Crystal, Space group, System, Theory, Remark, Result
Si2As2O, No. 36, -, revTPSS, doubtful: it includes the strain energy of another functional's geometry, formation energy per atom -0.69 eV/atom
ScGe2SbS5, P3m1, "sheet, 2 layers", rev-vdW-DF2, -, cleavage energy E_cl 0.44 J m⁻²
MgGa2SiN4, No. 31, -, DFT (PBE), -, net magnetization 0.00 μB per atom
Na3BiO3, No. 2, -, DFT (PBE), -, ρ_calc 4.36 g/cm^3; atomization energy per atom 3.53 eV/atom
GaAl2PN2, P3m1, -, DFT (PBE), -, D(E) averaged from about 0.2 eV below to about 0.2 eV above E_F 0.095 states/eV per atom
V2AlC MAX phase, P63/mmc, -, DFT (PBE), -, average volume per atom 12.1 A^3/atom
KLiBr2, No. 123, -, DFT (PBEsol), -, hole effective mass m_h* harmonically averaged over directions 1.033 m_e; VRH shear modulus G 10.52 GPa; Hill-averaged Young's modulus 26.79 GPa; maximum zone-centre phonon frequency ω_max of the modelled cell 185.1 1/cm; Poisson's ratio (Hill) 0.274; longitudinal wave speed c_L in a polycrystal 3.371 km s⁻¹
NHF6, No. 119, -, HSE06 hybrid DFT, -, theoretical smallest direct gap 5.69 eV